First-principles data

Ta2VB3O12 (space group I41/amd) | harmonic phonons in HSE06 (as a correction to r²SCAN's) | first phononic band gap edge ratio ω_top/ω_bottom from HSE06 (1 when there is no gap): 1.01 | harmonic ZPVE at the HSE06 level: 103.2 meV per atom | S_vib (298 K, HSE06): 203 J/(mol K) | heat capacity at 298 K in the harmonic approximation (HSE06): 263 J/(mol K)
cubic K2 O6 Ru1 Sc1 (space group Fm3̄m) | PET-OMAD-S (machine-learned potential) | min. optical phonon freq. at Γ (imag. as negative): 148.3 cm^-1 | linear CTE α_avg (300 K): 7.336 ×10⁻⁶ K⁻¹ | average Grüneisen parameter at room temperature: 1.138 | isobaric heat capacity Cp at room temperature: 201.7 J/(mol K) | S(298.15 K): 205.4 J/(mol K)
CuAu-ordered Ga2AsSb (space group P-4m2) | DFT (PBEsol) | S(298.15 K): 144.76 J/(mol K)
tetragonal Au3 Ga1 Pd12 (space group P4/mmm) | r2SCAN meta-GGA | E_above_hull: 9 meV per atom | atomization energy per atom: 4.06 eV/atom | total density of states (TDOS) at EF: 1.02 per eV per atom | bare Sommerfeld coefficient: 38.2 mJ/(mol K²) | density: 13.13 g/cm^3 | ΔEf with SOC: -0.170 eV/atom
tetragonal Au2 Pd9 Sc1 (space group P4/mmm) | r2SCAN meta-GGA | E_above_hull: 13 meV per atom | atomization energy per atom: 4.32 eV/atom | total density of states (TDOS) at EF: 0.91 per eV per atom | bare Sommerfeld coefficient: 25.7 mJ/(mol K²) | density: 12.4 g/cm^3 | ΔEf with SOC: -0.342 eV/atom
RuNiCu (space group P4mm) | PBEsol+DMFT | γ: 13.107 mJ/(mol K²)
tetragonal Ni1 Ru4 Zr5 (space group P4/mmm) | r2SCAN meta-GGA | E_above_hull: 36 meV per atom | atomization energy per atom: 6.46 eV/atom | total density of states (TDOS) at EF: 0.31 per eV per atom | bare Sommerfeld coefficient: 7.3 mJ/(mol K²) | density: 8.90 g/cm^3
hexagonal In1 Ni1 Sc1 (space group P6̄2m) | r2SCAN meta-GGA | E_above_hull: 14 meV per atom | atomization energy per atom: 4.21 eV/atom | total density of states (TDOS) at EF: 0.84 per eV per atom | bare Sommerfeld coefficient: 5.91 mJ/(mol K²) | density: 6.86 g/cm^3